First-principles data

Sc3Co6AlIn2 in C2/m by DFT-r2SCAN -> unit cell volume (24 atoms) 337.8 Å³
ZrCl in R-3m by optB88-vdW -> unit cell volume (hexagonal axes, 12 atoms) 270.2 Å³
trigonal Co9Ni2Si26 in P-3m1, No. 164 by DFT-r2SCAN -> unit cell volume (37 atoms) 489.1 Å³, volume per atom 13.22 Å³
trigonal V2Fe in P-3m1, No. 164 by DFT-PBEsol -> unit cell volume (Z = 2) 70.22 Å³, volume per atom 11.70 Å³
chalcopyrite zinc germanium arsenide by AM05 -> unit cell volume 359.2 Å³, number of atoms in the cell 16
BiInSe2 in R-3m by DFT-r2SCAN -> unit cell volume (hexagonal axes, 12 atoms) 344.5 Å³
tetragonal calcium imide in P4/nmm, No. 129 by DFT-PBE -> unit cell volume (6 atoms) 85.74 Å³
tetragonal BeIn2SiN4 in I-42m, No. 121 by DFT-PBEsol -> unit cell volume (16 atoms) 185.0 Å³
GeSb2Se2Te2 in I-4m2 by DFT-PBE -> unit cell volume (Z = 2) 420.8 Å³
cubic UIr2Zn20 in Fd-3m, No. 227 by DFT-r2SCAN -> unit cell volume 2804 Å³, number of atoms in the cell 184
SnSi7 in I-42m by DFT-PBEsol -> unit cell volume (16 atoms) 344.1 Å³, volume per atom 21.51 Å³
rhombohedral Mn3CoSi4 in R3, No. 146 by DFT-r2SCAN -> unit cell volume (hexagonal axes) 276.0 Å³, number of atoms in the cell 24, volume per atom 11.50 Å³